Sc2TiRh5Al2 (space group No. 166) / r²SCAN / cell volume V (hexagonal axes, 30 atoms): 444.3 Å³ / volume per atom: 14.81 Å³
Ca2InSnN (space group P4/mmm) / r²SCAN / cell volume V: 108.7 Å³ / number of formula units Z: 1 / volume per atom: 21.74 Å³
NbPtSi (space group P4/nmm) / MACE-MPA-0 (machine-learned potential) / cell volume V: 93.76 Å³ / number of atoms in the cell: 6
Tl2PtBrCl3 (space group No. 38) / r2SCAN+rVV10 / cell volume V (14 atoms): 424.6 Å³ / volume per atom: 30.33 Å³
Ta3Nb3As3Sb2P (space group No. 5) / HISS / cell volume V (Z = 2): 431.7 Å³
Ti(SeO3)2 (space group No. 14) / r²SCAN / cell volume V: 254.0 Å³ / number of formula units Z: 2
tellurium (space group No. 221) / GGA-PBE / cell volume V: 33.15 Å³ / number of atoms in the cell: 1 / volume per atom: 33.15 Å³
InB3P4 (space group Amm2) / rVV10 / cell volume V: 630.4 Å³ / number of formula units Z: 4
AuO (space group No. 15) / GGA-PBEsol / cell volume V (16 atoms): 254.3 Å³ / volume per atom: 15.90 Å³
nickel diphosphide (space group No. 62) / r²SCAN / cell volume V (12 atoms): 178.6 Å³
Ga3As2Sb (space group No. 156) / GGA-PBEsol / cell volume V: 148.0 Å³ / number of formula units Z: 1
W2TiRuO8 (space group No. 8) / r²SCAN / cell volume V: 273.3 Å³ / number of atoms in the cell: 24 / volume per atom: 11.39 Å³